Calculated properties

GGA-PBEsol predicts that beta-lutetium pyrosilicate has a cell volume of 276.4 Å³ and a number of atoms in the cell of 22.

GGA-PBE gives rutile GeO2 (space group P42/mnm) a cell volume (Z = 2) of 58.52 Å³.

r²SCAN+rVV10 gives Cd2SbP2Br (space group No. 15) a cell volume of 625.9 Å³ and a number of formula units Z of 4.

SevenNet-0+D3(BJ) (machine-learned potential) predicts that SrTaF7 (space group No. 11) has a cell volume of 242.4 Å³ and a number of atoms in the cell of 18.

r²SCAN+rVV10 gives SrAl2Po4 (space group No. 66) a cell volume of 999.0 Å³ and a number of atoms in the cell of 28.

r²SCAN gives chromium tantalate (space group No. 109) a cell volume of 260.8 Å³ and a number of formula units Z of 4.

HSE predicts that CaY2O4 (space group Fd-3m) has a cell volume (56 atoms) of 881.3 Å³ and a volume per atom of 15.74 Å³.

PET-OMAD-S (machine-learned potential) predicts that CaCdZnS3 (space group Cm) has a cell volume of 291.8 Å³ and a number of atoms in the cell of 12.